| Crystal | Symmetry | Method | Result |
|---|---|---|---|
| monoclinic Na₂Ni₃(PO₄)₂(OH)₂ | C2/m | r2SCAN+U | rms vibrational amplitude of H in the a direction at 298 K 0.107 angstrom; rms displacement of H along the b axis at 298 K 0.162 angstrom; u_rms,∥c(H, 298 K) 0.150 angstrom; rms vibrational amplitude of P in the a direction at 298 K 0.067 angstrom; rms displacement of P along the b axis at 298 K 0.073 angstrom; u_rms,∥c(P, 298 K) 0.068 angstrom |
| YScSe3 | Pnma | r2SCAN | rms vibrational amplitude of Se in the a direction at 298 K 0.092 angstrom; rms displacement of Se along the b axis at 298 K 0.111 angstrom; u_rms,∥c(Se, 298 K) 0.102 angstrom |
| ErFeO₃ orthoferrite | - | r2SCAN+U | rms vibrational amplitude of Er in the a direction at 298 K 0.060 angstrom; rms displacement of Er along the b axis at 298 K 0.073 angstrom; u_rms,∥c(Er, 298 K) 0.068 angstrom; rms vibrational amplitude of Fe in the a direction at 298 K 0.062 angstrom; rms displacement of Fe along the b axis at 298 K 0.061 angstrom; u_rms,∥c(Fe, 298 K) 0.063 angstrom |
| trigonal Ba₃YFe₂O₉ | P3m1 | r2SCAN+U | u_rms,∥c(O, 298 K) 0.094 angstrom; rms thermal displacement of O atoms normal to the c axis at 298 K 0.096 angstrom |
| monoclinic SrGeN₂ | C2/c | r2SCAN | rms vibrational amplitude of Sr in the a direction at 298 K 0.098 angstrom; rms displacement of Sr along the b axis at 298 K 0.098 angstrom; u_rms,∥c(Sr, 298 K) 0.075 angstrom; rms vibrational amplitude of Ge in the a direction at 298 K 0.059 angstrom; rms displacement of Ge along the b axis at 298 K 0.059 angstrom; u_rms,∥c(Ge, 298 K) 0.058 angstrom |
| monoclinic BiMnO₃ | C2/c | r2SCAN+U | rms vibrational amplitude of Bi in the a direction at 298 K 0.080 angstrom; rms displacement of Bi along the b axis at 298 K 0.078 angstrom; u_rms,∥c(Bi, 298 K) 0.085 angstrom; rms vibrational amplitude of Mn in the a direction at 298 K 0.067 angstrom; rms displacement of Mn along the b axis at 298 K 0.069 angstrom; u_rms,∥c(Mn, 298 K) 0.068 angstrom |
| tetragonal DyCo₂Ge₂ | I4/mmm | r2SCAN | u_rms,∥c(Dy, 298 K) 0.089 angstrom; rms thermal displacement of Dy atoms normal to the c axis at 298 K 0.071 angstrom; u_rms,∥c(Co, 298 K) 0.076 angstrom; rms thermal displacement of Co atoms normal to the c axis at 298 K 0.070 angstrom; u_rms,∥c(Ge, 298 K) 0.072 angstrom; rms thermal displacement of Ge atoms normal to the c axis at 298 K 0.069 angstrom |
| orthorhombic TlAgTe | Pnma | r2SCAN+rVV10 | rms vibrational amplitude of Tl in the a direction at 298 K 0.186 angstrom; rms displacement of Tl along the b axis at 298 K 0.173 angstrom; u_rms,∥c(Tl, 298 K) 0.173 angstrom; rms vibrational amplitude of Ag in the a direction at 298 K 0.235 angstrom; rms displacement of Ag along the b axis at 298 K 0.161 angstrom; u_rms,∥c(Ag, 298 K) 0.176 angstrom |